{"compound": "KInZr2Te4", "space_group": "R-3m", "method": "DFT (r2SCAN)", "unit cell volume (hexagonal axes, 24 atoms) [Å³]": 739.2, "volume per atom [Å³]": 30.80}
{"compound": "Ba3CoN2O", "space_group": "P4/mmm, no. 123", "method": "hybrid DFT (HSE06)", "unit cell volume [Å³]": 152.3, "number of formula units Z": 1}